Compound	Space group	Method	C_abs/V of a small sphere in water (400–700 nm) [μm²/μm³]	C_abs/V of a small sphere in water (700–1350 nm) [μm²/μm³]
Hf2TaSn	No. 123	r2SCAN	12	4.9